First-principles data

EuCuSb (P63/mmc) by r2SCAN → ωp 1.52 eV, root-mean-square Fermi velocity 2.95 ×10⁵ m/s, ρ·λ 68.7 ×10⁻¹⁶ Ω m², minimum plasma frequency 0.76 eV, ωp,max 1.78 eV, resistivity–mean free path product along the best axis 51.4 ×10⁻¹⁶ Ω m²
V9Sb7O32 (P-1) by r2SCAN+U → hole effective mass at 2° from the a axis 4.7 m₀, hole mass 10° off the c-axis 25 m₀
CrNi2Pd6 (Fmmm) by r2SCAN → partial DOS of Cr 3d states at EF per eV and Cr atom 1.24, partial DOS of Ni 3d states at EF per eV and Ni atom 1.31, partial DOS of Pd 4d states at EF per eV and Pd atom 0.59
C8H7KO2S (P21/c) by r2SCAN+rVV10 → average partial charge on potassium by Bader partitioning 0.87 e, average partial charge on hydrogen by Bader partitioning 0.05 e, average partial charge on carbon by Bader partitioning 0.19 e, average partial charge on oxygen by Bader partitioning -1.21 e, average partial charge on sulfur by Bader partitioning -0.35 e
Li2B6O9F2 (Cc), interstitial F, in the growth that favours it most by r2SCAN with HSE06 band edges → ΔHf (EF = E_VBM + Eg/2) 0.33 eV
ordered Hf1.5Ti0.5Pd (P4mm) by HSE03 → theoretical bandgap energy 0.00 eV
NiAgZn6 (P4/mmm) by r2SCAN → bulk modulus B0 116 GPa
cubic AlP(110)/tetragonal ZnSiAs2(110) heterointerface, fit 2 by r2SCAN+rVV10 (remark: this method missed its lab check) → barrier height for holes going from AlP to ZnSiAs2 -0.88 eV, barrier height for electrons going from ZnSiAs2 to AlP -0.33 eV